Calculated properties

Within DFT (r2SCAN), double perovskite Sr2ZnMoO6 (space group I4/m, no. 87) is found to have a magnetic moment of 0.00 μB/formula unit.
Within DFT (PBEsol), YFe3 (space group R-3m, no. 166) is found to have a magnetic moment of 4.84 μB/formula unit.